With r²SCAN+U, we obtain for Ca₃Cd₃CoO₈ (R3̄m) a formation energy per atom of -2.0 eV atom⁻¹. Calculations on BaAuIn₂Ga (Imm2) with DFT-r2SCAN yield a formation energy per atom of -0.6 eV atom⁻¹. With r²SCAN+rVV10, we obtain for K₂MgHf₂Se₆ (C2/m) a formation energy per atom of -1.6 eV atom⁻¹. With r²SCAN+U, we obtain for Pb₃Cu₂O₄ (Im3̄m) a formation energy per atom of -1.0 eV atom⁻¹. With DFT-r2SCAN, we obtain for Ca2LaAgFe4O12 (R32) a formation energy per atom of -2.0 eV atom⁻¹. Calculations on Cd₃Ga₂Si₂As₂P₂S₄ (P2) with DFT-r2SCAN yield a formation energy per atom of -0.5 eV atom⁻¹. Calculations on Pd₂PtAu (R3m) with DFT-r2SCAN yield a formation energy per atom of 0.0 eV atom⁻¹. With DFT-HSE06, we obtain for CaInGe (C2/m) (remark: doubtful: it includes the strain energy of another functional's geometry) a formation energy per atom of -0.4 eV atom⁻¹. With DFT-PBEsol, we obtain for SrAs (C2/m) a formation energy per atom of -0.9 eV atom⁻¹. With r²SCAN+rVV10, we obtain for C₄H₅GdN₂O₇S (P2₁/c) a formation energy per atom of -1.2 eV atom⁻¹. With r²SCAN+rVV10, we obtain for TlZnInS3 (P21/m) a formation energy per atom of -0.7 eV atom⁻¹. With DFT-r2SCAN, we obtain for Mg₄Pd₃In₈ (P4̄m2) a formation energy per atom of -0.3 eV atom⁻¹. With DFT-r2SCAN, we obtain for La₄O₅ (P3̄m1) a formation energy per atom of -3.4 eV atom⁻¹. Calculations on Na4Li2PSb (Amm2) with DFT-r2SCAN yield a formation energy per atom of -0.5 eV atom⁻¹. With rMS-RPBEl, we obtain for ScHfCu4Ga2 (P4/mmm) (remark: doubtful: it includes the strain energy of another functional's geometry) a formation energy per atom of -0.2 eV atom⁻¹. With RPA@PBEsol, we obtain for TlFeF₆ (R3̄) (remark: doubtful: it includes the strain energy of another functional's geometry) a formation energy per atom of -2.1 eV atom⁻¹.